First-principles data

At the r²SCAN+rVV10 level, the (101̄4) face of ordered Sr₀.₅Ca₀.₅Te in No. 166 (outermost layer SrCaTe₂, subsurface SrCaTe₂, from the bulk band edges) shows a surface IP of 4.74 eV. At the HSE06 with spin–orbit coupling level, holes in PtHg4 in Im-3m shows a peak relaxation-time-normalized power factor at 300 K of 5.0 ×10¹⁰ W/(m K² s), a peak relaxation-time-normalized power factor at 600 K of 17 ×10¹⁰ W/(m K² s) and a peak relaxation-time-normalized power factor at 900 K of 29 ×10¹⁰ W/(m K² s).